{"formula": "CdAl4As4Se", "sg": "R3m", "xc": "DFT (r2SCAN)", "isochoric heat capacity (50 K) [J/(mol K)]": 63, "isochoric heat capacity (100 K) [J/(mol K)]": 129, "isochoric heat capacity (200 K) [J/(mol K)]": 199, "isochoric heat capacity (298 K) [J/(mol K)]": 224, "isochoric heat capacity (600 K) [J/(mol K)]": 242, "isochoric heat capacity (1000 K) [J/(mol K)]": 247}
{"formula": "K2Ba2SCl4", "sg": "Cm", "xc": "PET-MAD, harmonic, on a structure that the potential relaxed and DFT didn't", "ratio of the lowest phonon gap's upper edge to its lower (1 if there is no gap) by a learned potential": 1, "zero-point energy by a learned potential [meV per atom]": 22.5, "vibrational entropy at 298 K by a learned potential [J/(mol K)]": 369.9}
{"formula": "CaMgGeO4 olivine", "xc": "DFT (r2SCAN)", "vibrational entropy (50 K) [J/(mol K)]": 4.9, "vibrational entropy (100 K) [J/(mol K)]": 24.5, "vibrational entropy (200 K) [J/(mol K)]": 75.6, "vibrational entropy (298 K) [J/(mol K)]": 122.5, "vibrational entropy (600 K) [J/(mol K)]": 226.1, "vibrational entropy (1000 K) [J/(mol K)]": 310.1}
{"formula": "Pt5NiCu4", "sg": "P4/mmm", "xc": "PBEsol+DMFT", "electronic heat capacity coefficient γ [mJ/(mol K²)]": 41.88}
{"formula": "Y3Mg3C", "sg": "Fd-3m", "xc": "DFT (r2SCAN)", "energy above hull [meV/atom]": 12, "cohesive energy [eV/atom]": 3.81, "states at Fermi level [per eV per atom]": 0.84, "unenhanced Sommerfeld coefficient [mJ/(mol K²)]": 13.86, "density [g/cm³]": 3.58}
{"formula": "Ru2CuAl", "sg": "P4/mmm", "xc": "DFT-PBEsol", "lowest optical phonon at the zone centre (negative if imaginary) [cm⁻¹]": 44.69, "mean linear thermal expansion coefficient at 300 K [10⁻⁶/K]": 8.815, "mean Grüneisen parameter at 300 K": 2.045, "heat capacity at constant pressure at 300 K [J/(mol K)]": 94.20, "entropy at 298.15 K [J/(mol K)]": 113.12}
{"formula": "WMoTeSe3", "sg": "P-6m2", "xc": "r2SCAN+rVV10", "vibrational entropy (50 K) [J/(mol K)]": 16.8, "vibrational entropy (100 K) [J/(mol K)]": 58.2, "vibrational entropy (200 K) [J/(mol K)]": 134.4, "vibrational entropy (298 K) [J/(mol K)]": 187.8, "vibrational entropy (600 K) [J/(mol K)]": 288.0, "vibrational entropy (1000 K) [J/(mol K)]": 363.6}
{"formula": "Ti3TaMn4", "sg": "Pmmm", "xc": "DFT (r2SCAN)", "energy above hull [meV/atom]": 9, "cohesive energy [eV/atom]": 4.48, "states at Fermi level [per eV per atom]": 0.65, "unenhanced Sommerfeld coefficient [mJ/(mol K²)]": 12.32, "density [g/cm³]": 8.21, "formation energy with spin-orbit coupling [eV/atom]": -0.121}